compound  space group  method  result
monoclinic MgInSi  No. 14  r2SCAN  unit cell volume (72 atoms) 1598 Å³; volume per atom 22.19 Å³
hexagonal Ti₄AsN₃  No. 194  r2SCAN  cell volume V (Z = 2) 177.0 Å³